According to r2SCAN meta-GGA, La₂PdAuAg₄ (#1) (P1 atomic arrangement with 33% mixed pairs) has a mean density of states in a window of roughly ±0.4 eV centred on EF of 0.397 states/eV per atom and an energy difference ΔE with respect to the C2 ordered configuration of 1.412 meV per atom. According to GGA-PBEsol, a silicon atom occupying an aluminum lattice site (next to 4 Al and 8 Ti) in Ti₃TaAl₄ (#123) (site fraction 1/16) has a mean density of states in a window of roughly ±0.4 eV centred on EF of 0.745 states/eV per atom. According to v2-sregTM, Ta₂NiIrP₂ (#31) ((2,2) superlattice) has a mean density of states in a window of roughly ±0.4 eV centred on EF of 0.528 states/eV per atom. At the GGA-PBEsol level, a neutral silicon monovacancy (4-fold site) in Sr₂Pt₄NiSi₃ (#115) (30-atom simulation cell) shows a mean density of states in a window of roughly ±0.4 eV centred on EF of 0.627 states/eV per atom. At the r2SCAN meta-GGA level, a neutral Si vacancy (site 1 of 2) in W3MoSi2C6 (P3m1) (48-atom cell) shows a mean density of states in a window of roughly ±0.4 eV centred on EF of 0.413 states/eV per atom. At the r2SCAN+SOC level, Zr₂As (#129) shows a mean density of states in a window of roughly ±0.4 eV centred on EF of 0.557 states/eV per atom. According to HSEsol, the (001) surface of AuSn (Pnma) (8.3 Å film) has a mean density of states in a window of roughly ±0.4 eV centred on EF of 0.359 states/eV per atom. According to mBEEF, Ba₆SrCa₂Zn₃ (#35) ((001) biaxial strain, ε = +3%) has a mean density of states in a window of roughly ±0.4 eV centred on EF of 1.172 states/eV per atom. At the GGA-PBEsol level, ordered Sc₂CS₀.₅Te₀.₂₅Se₀.₂₅ (#44) shows a mean density of states in a window of roughly ±0.4 eV centred on EF of 0.177 states/eV per atom. According to r2SCAN+SOC, LuSc₂S₄ (#12) has a mean density of states in a window of roughly ±0.4 eV centred on EF of 0.309 states/eV per atom. At the HSE06 hybrid DFT level, MgZr₆Al (#123) shows a mean density of states in a window of roughly ±0.4 eV centred on EF of 0.719 states/eV per atom. At the DFT-LDA level, a silver atom occupying a magnesium lattice site in MgZrIn₆ (#123) (site fraction 1/4) shows a mean density of states in a window of roughly ±0.4 eV centred on EF of 0.495 states/eV per atom.